First-principles data

La₂AlSb₄ (lanthanum aluminum antimonide) (P4̄m2) by r2SCAN+rVV10 → ε_1 at 633 nm 10, ε_2 at 633 nm 10
Sc₄NiGe₃ (scandium nickel germanide) (Pmm2) by r2SCAN → ε_1 at 633 nm 1.5, ε_2 at 633 nm 15
Sc₂CoCuC (scandium cobalt copper carbide) (P4/mmm) by r2SCAN → ε_1 at 633 nm 4.3, ε_2 at 633 nm 14
Nb7Au (P4/mmm) by r2SCAN → ε_1 at 633 nm -10, ε_2 at 633 nm 30
intermetallic ZrIn₃ (Pm3̄m) by r2SCAN → ε_1 at 633 nm 0.21, ε_2 at 633 nm 20
La₂TiIr₃Si₄ (lanthanum titanium iridium silicide) (P4̄m2) by r2SCAN → ε_1 at 633 nm 0.04, ε_2 at 633 nm 15
intermetallic CoIr (C2/m) by r2SCAN → ε_1 at 633 nm -7.9, ε_2 at 633 nm 39
Zr4Co4Si7 (I4/mmm) by r2SCAN → ε_1 at 633 nm 4.9, ε_2 at 633 nm 16
intermetallic Ag₅InGa₂ (Immm) by r2SCAN → ε_1 at 633 nm -25, ε_2 at 633 nm 16
intermetallic Rh₄Zn₃Al (P4/mmm) by r2SCAN → ε_1 at 633 nm -0.55, ε_2 at 633 nm 13
Y₂IrSi₃ (yttrium iridium silicide) (P6₃/mmc) by r2SCAN → ε_1 at 633 nm 4.0, ε_2 at 633 nm 18